First-principles data

crystal; symmetry; functional; result
Hf3ScN; #63; PET-OMAD-S (machine-learned potential); "unit cell volume (20 atoms) 357.3 Å³; volume per atom 17.87 Å³"
TaMoCo6; #187; EAM (force field); "unit cell volume 96.96 Å³; number of atoms in the cell 8"
Al3InSb3N; R3m; GGA-PBEsol; unit cell volume (hexagonal axes, Z = 3) 591.1 Å³
AlTa3N6; #12; r²SCAN; "unit cell volume 1463 Å³; number of formula units Z 12"